## NiGeO₃ (R3̄)
r2SCAN+U results
net spin moment: 0.00 Bohr magnetons per atom

## NaMo2(PO4)3 (C2)
r2SCAN+U results
net spin moment: 0.00 Bohr magnetons per atom

## nickel manganese nitride NiMn₂N₂ (C2/m)
DFT (r2SCAN) results
net spin moment: 0.00 Bohr magnetons per atom

## Li13Mg3Pd5Ge5Te3 (R3m)
DFT-PBEsol results
net spin moment: 0.00 Bohr magnetons per atom

## Ti₅Si₃ (pentatitanium trisilicide) (P6₃/mcm)
DFT-PBE results
net spin moment: 0.00 Bohr magnetons per atom

## AgFeS₂ (silver iron sulfide) (Pna2₁)
DFT (r2SCAN) results
net spin moment: 0.00 Bohr magnetons per atom

## MnCN₂ (manganese carbodiimide) (P6̄m2), on the lattice of FeCN2
DFT-PBEsol results
net spin moment: 0.00 Bohr magnetons per atom

## Pu4As3P (Pm-3m)
DFT (r2SCAN) results
remark: doubtful: the cells may be in different spin or electronic states, so their differences needn't come from the stated change
net spin moment: 2.50 Bohr magnetons per atom

## Na2CuHgF6 (P21/c)
r2SCAN+U results
net spin moment: 0.00 Bohr magnetons per atom

## HfCu6Al6 (Immm)
DFT (r2SCAN) results
net spin moment: 0.00 Bohr magnetons per atom

## epsilon-titanium monoxide
DFT (r2SCAN) results
net spin moment: 0.00 Bohr magnetons per atom

## CaY2ZrO6 (R3)
DFT (r2SCAN) results
net spin moment: 0.00 Bohr magnetons per atom

## VInSbF₆ (P3), +2% biaxial strain in the (0001) plane
HSE12s results
net spin moment: 0.33 Bohr magnetons per atom

## intermetallic Ni₉Cu₂Ag (C2/m)
DFT (r2SCAN) results
net spin moment: 0.51 Bohr magnetons per atom

## RbCuCl₃ (rubidium copper trichloride) (C2/c)
r2SCAN+U+rVV10 results
net spin moment: 0.00 Bohr magnetons per atom

## Fe7Pd (I4/mmm)
hybrid DFT (HSE06) results
remark: doubtful: it relaxed to a cell whose proportions differ from the given one's by over 8%
net spin moment: 2.77 Bohr magnetons per atom

## Sc4ZrCu (P4/mmm)
DFT (r2SCAN) results
net spin moment: 0.00 Bohr magnetons per atom

## MnGe₂O₆ (Pnnm)
DFT (r2SCAN) results
net spin moment: 0.00 Bohr magnetons per atom

## manganese iridium oxide MnIrO₄ (P2₁)
r2SCAN+D3(BJ) results
remark: doubtful
net spin moment: 0.34 Bohr magnetons per atom

## barium palladium selenide BaPdSe (P2₁3)
DFT (r2SCAN) results
net spin moment: 0.00 Bohr magnetons per atom

## TiPo₃O₈ (Ia3̄)
HSEsol results
net spin moment: 0.00 Bohr magnetons per atom

## DyNiAl (P-62m)
DFT (r2SCAN) results
remark: 4f moments left out
net spin moment: 0.00 Bohr magnetons per atom
expt.: saturation moment per atom 2 μB (Fe2P type, polycrystal, 4 K, vibrating sample magnetometer)

## intermetallic CoCuSn (I4mm), at 8 GPa
DFT-PBEsol results
net spin moment: 0.21 Bohr magnetons per atom

## Cd8Te7S (F-43m)
hybrid DFT (HSE06) results
net spin moment: 0.00 Bohr magnetons per atom

## titanium iron boride Ti₂FeB₂ (Cmmm)
DFT (r2SCAN) results
net spin moment: 0.00 Bohr magnetons per atom

## rubidium uranium sulfide RbUS₃ (Pm3̄m)
r2SCAN+rVV10 results
net spin moment: 0.00 Bohr magnetons per atom

## intermetallic Ni₂Rh₄IrPt (P4/mmm)
DFT (r2SCAN) results
net spin moment: 0.49 Bohr magnetons per atom

## NaCoPuCl6 (P-31c)
r2SCAN+U results
net spin moment: 0.00 Bohr magnetons per atom

## uranium plutonium oxide U₄PuO₁₀ (R3̄m)
r2SCAN+U results
net spin moment: 0.80 Bohr magnetons per atom

## VSnS₃Se (Pm)
MS0 results
net spin moment: 0.16 Bohr magnetons per atom

## intermetallic Co₃Cu₃Ni₂ (P2/m)
DFT-PBEsol results
net spin moment: 0.74 Bohr magnetons per atom

## URuIn5 (P4/mmm)
LDA (VWN) results
remark: not the ground state
net spin moment: 0.31 Bohr magnetons per atom